Computed values

Within DFT (r2SCAN), tetragonal BiGe2Y5 [No. 140] is found to have a magnetisation of 0.10 T and a spin polarisation at Fermi level of 67 %.
Within r²SCAN+rVV10, MnTi2Te6 [C2/m] is found to have a magnetisation of 0.17 T and a spin polarisation at Fermi level of 51 %.
trigonal CdCe6S14Si2 [No. 143] was studied in DFT (r2SCAN), where its magnetisation equals 0.13 T.
Within DFT (r2SCAN), tetragonal intermetallic Ti5Bi4 [No. 87] is found to have a magnetisation of 0.30 T and a spin polarisation at Fermi level of 6 %.
tetragonal CuMn2O4 (copper manganite) [No. 141] was studied in r²SCAN+U, where its magnetisation equals 1.10 T and its spin polarisation at Fermi level equals 100 %.
Within DFT (r2SCAN), monoclinic intermetallic Y3AuAl3 [No. 12] is found to have a magnetisation of 0.035 T and a spin polarisation at Fermi level of 23 %.
Within r²SCAN+rVV10, monoclinic ZnNiMnTe3 (zinc nickel manganese telluride) [No. 11] is found to have a magnetisation of 0.27 T and a spin polarisation at Fermi level of 44 %.
hexagonal intermetallic MnPd5 [No. 189] was studied in DFT (r2SCAN), where its magnetisation equals 0.73 T and its spin polarisation at Fermi level equals -50 %.
rhombohedral Ag7BiF12 (silver bismuth fluoride) [No. 148] was studied in DFT (r2SCAN), where its magnetisation equals 0.075 T and its spin polarisation at Fermi level equals -100 %.
Within DFT (r2SCAN), orthorhombic YAm4O9 (yttrium americium oxide) [No. 44] is found to have a magnetisation of 1.24 T and a spin polarisation at Fermi level of 100 %.
Within DFT (r2SCAN), Pb2TiReO6 [C2/m] is found to have a magnetisation of 0.00 T and a lead of parallel spins over the best other order of -158 meV per magnetic atom.
Within DFT (r2SCAN), orthorhombic BrF2Pu [No. 63] is found to have a magnetisation of 0.76 T.